{"compound": "B3N2As", "space_group": "P3m1", "method": "r2SCAN", "conventional cell volume [Å³]": 50.02, "number of atoms in the cell": 6}
{"compound": "CdHg4Zn3Te8", "space_group": "P3m1", "method": "Stillinger-Weber (force field)", "conventional cell volume (16 atoms) [Å³]": 505.3}
{"compound": "YZrCu2In2", "space_group": "P-6m2", "method": "PBEsol", "conventional cell volume (Z = 1) [Å³]": 118.7, "volume per atom [Å³]": 19.79}
{"compound": "Sc4NSe2S", "space_group": "P2/m", "method": "r2SCAN", "conventional cell volume [Å³]": 138.4, "number of atoms in the cell": 8, "volume per atom [Å³]": 17.30}